First-principles data

DFT-r2SCAN predicts that orthorhombic Ti3GeN (Cmcm) has a line resistivity at 8 nm linewidth and 300 K (square cross-section, r2SCAN with any spin-orbit coupling correction) of 22.9 micro-ohm cm, a Drude momentum relaxation time of electrons at 300 K in r2SCAN, with any spin-orbit coupling correction included of 15.1 fs, a r2SCAN Ziman electron-phonon resistivity at 77 K, SOC-corrected where applicable of 2.59 micro-ohm cm, a r2SCAN plasma energy including any spin-orbit correction of 3.26 eV, a (1/ρ)(dρ/dT) of the phonon-limited resistivity at 300 K in r2SCAN with any SOC correction of 0.415 % per K and a ratio of the resistivity along the least conductive direction to that along the most conductive of 4.24. r2SCAN+rVV10 shifted to the HSE06 gap gives C10H14Cu2N4O8 (P-1) a long-wavelength index of refraction of 1.71, an electronic dielectric constant of 2.94, an index of refraction at 589 nm of 1.75, an optical anisotropy Δn in the long-wavelength limit of 0.269, a birefringence (λ = 589 nm) of 0.301 and a V-number of 32. r2SCAN+rVV10 predicts that triclinic GeB2O5 (P1) has a K/G of 1.47, a v_l of 4.32 km s⁻¹, a transverse acoustic velocity of 2.58 km s⁻¹, an average sound speed v_avg of 2.86 km s⁻¹, a T_Debye of 366 K and a minimum lattice thermal conductivity of 0.97 W m⁻¹ K⁻¹. Experiment gives ZnSe (zincblende, F-43m) a bulk modulus of 62 GPa (ultrasonic). DFT-PBEsol gives wurtzite ZnSe (P63mc) a K_0 of 65 GPa.